First-principles data

optPBE-vdW predicts that a neutral Ru-on-Au antisite in RuAuZn$_2$ (P4/mmm, tetragonal) (32-atom cell) has an electronic DOS in a window of about ±0.4 eV centered on the Fermi energy of 0.633 states/eV per atom. optB88-vdW predicts that an Au-on-Mg substitution (site 4 of 5) in Mg$_{12}$In$_3$Ga (P4/mmm, tetragonal) (1 in 48) has an electronic DOS in a window of about ±0.4 eV centered on the Fermi energy of 0.352 states/eV per atom. AM05 gives Sc$_4$TiVPd$_6$ (C2/m, monoclinic) an electronic DOS in a window of about ±0.4 eV centered on the Fermi energy of 0.955 states/eV per atom, a spin polarization ratio near the Fermi energy of 12.65 % and a largest local magnetic moment (spin contribution) of 2.302 μB. r2SCAN+rVV10 gives Nb5Mo3 (P4/mmm) an electronic DOS in a window of about ±0.4 eV centered on the Fermi energy of 0.837 states/eV per atom. HSE06 gives UCu$_2$As$_2$ (P$\bar{3}$m1, trigonal) an electronic DOS in a window of about ±0.4 eV centered on the Fermi energy of 0.168 states/eV per atom, a spin polarization ratio near the Fermi energy of 94.56 % and a largest local magnetic moment (spin contribution) of 1.895 μB. GGA-PBEsol predicts that a Ta-on-Ti substitution (6-fold site) in ε-titanium monoxide (1 in 18) has an electronic DOS in a window of about ±0.4 eV centered on the Fermi energy of 0.414 states/eV per atom. r²SCAN predicts that L10 VIr (P4/mmm) has an electronic DOS in a window of about ±0.4 eV centered on the Fermi energy of 1.021 states/eV per atom. r2SCAN-L gives NbMoTe$_4$ (P$\bar{3}$m1, trigonal) an electronic DOS in a window of about ±0.4 eV centered on the Fermi energy of 0.468 states/eV per atom. SCAN+rVV10 gives In$_2$S (indium(I) sulfide) (P$\bar{3}$m1, trigonal) (remark: doubtful) an electronic DOS in a window of about ±0.4 eV centered on the Fermi energy of 0.309 states/eV per atom. r²SCAN predicts that Mo$_4$Cr$_3$ (I4/mmm, tetragonal) has an electronic DOS in a window of about ±0.4 eV centered on the Fermi energy of 0.718 states/eV per atom. GGA-PBEsol gives FeRu$_2$Ir$_8$ (Cm, monoclinic) (remark: not the ground state) an electronic DOS in a window of about ±0.4 eV centered on the Fermi energy of 0.970 states/eV per atom, a spin polarization ratio near the Fermi energy of 0.52 %, a largest local magnetic moment (spin contribution) of 2.232 μB and a ΔE$_{mix}$ vs. C2/m Fe$_3$Ir$_8$ and C2/m Ru$_3$Ir$_8$ of 5.193 meV atom⁻¹. HSE06 gives a Hf-on-Sc substitution in SrMgSc$_2$Au$_4$ (R$\bar{3}$m, rhombohedral) (1 in 8) an electronic DOS in a window of about ±0.4 eV centered on the Fermi energy of 0.498 states/eV per atom. r²SCAN predicts that Zr3Ta2WC6 (P1) has an electronic DOS in a window of about ±0.4 eV centered on the Fermi energy of 0.290 states/eV per atom. vdW-DF2 predicts that In$_3$TiSn$_2$O$_6$ (C2/m, monoclinic) (C2/m order with 67% unlike pairs) has an electronic DOS in a window of about ±0.4 eV centered on the Fermi energy of 0.239 states/eV per atom and a largest local magnetic moment (spin contribution) of 0.755 μB. GGA-PBEsol predicts that a Zr-on-Ca substitution (12-fold site) in Ca$_3$Zn$_2$Ga$_9$ (C2/m, monoclinic) (1 in 6) has an electronic DOS in a window of about ±0.4 eV centered on the Fermi energy of 0.314 states/eV per atom. r2SCAN+D3(BJ)-ATM gives ScB$_4$ (P4/mbm, tetragonal) an electronic DOS in a window of about ±0.4 eV centered on the Fermi energy of 0.127 states/eV per atom.